Computed values

* Al<sub>2</sub>Cr in Pnma: DFT (r2SCAN) ΔE<sub>hull</sub> 65 meV atom⁻¹, energy of cohesion 3.70 eV atom⁻¹, electronic DOS g(E<sub>F</sub>) 0.43 per eV per atom, unenhanced Sommerfeld coefficient γ 3.03 mJ/(mol K²), mass density 3.97 g/cc